| Compound | Space group | Theory | Conventional cell volume [Å³] | Number of formula units Z |
|---|---|---|---|---|
| La2Pt3AuAl4 | P-4m2 | r2SCAN | 198.6 | 1 |